Simulation summary

[r2SCAN-L] AlB2P2As (I-4m2): unit-cell volume = 181.2 Å³, number of atoms in the cell = 12
[DFT (PBEsol)] zinc-blende BePo: cell volume V = 197.0 Å³, number of atoms in the cell = 8, volume per atom = 24.63 Å³
[rev-vdW-DF2] gamma-nitrogen (N): unit cell volume (4 atoms) = 87.52 Å³
[PET-OMAD-S (machine-learned potential)] InGaV₂O₈ (C2/m, No. 12): conventional cell volume = 300.9 Å³, number of atoms in the cell = 24